FrMnBr3 in P6_3/mmc, No. 194
functional: DFT-r2SCAN
remark: not the ground state
net moment per formula unit: 5.0 μB

W2CoRuCu3Ni in C2/m
functional: GAM
remark: another spin order may be lower
net moment per formula unit: 2.16 μB